Computed values

GeN4Si2 (space group No. 6) by PET-OMAD-S (machine-learned potential) => unit-cell volume (14 atoms) 155.3 Å³, volume per atom 11.09 Å³